Computed values

crystal  space group  theory  result
YMn6Ge6  Immm  DFT (r2SCAN)  distance between nearest germanium atoms 2.50 Å; first-neighbor distance r(Mn–Ge) 2.50 Å; first-neighbor distance r(Y–Ge) 2.82 Å
C11H8BrN3O3  P2_1, No. 4  r2SCAN+rVV10  first-neighbor distance r(C–Br) 1.89 Å
Pt4 Si1 Sn1  R-3m, No. 166  DFT (r2SCAN)  first-neighbor distance r(Pt–Si) 2.37 Å; first-neighbor distance r(Pt–Sn) 2.64 Å
K3 Pr1 Te6 Tm2  C2/m, No. 12  r2SCAN+rVV10  first-neighbor distance r(Tm–Te) 3.06 Å; first-neighbor distance r(Pr–Te) 3.18 Å; first-neighbor distance r(K–Te) 3.42 Å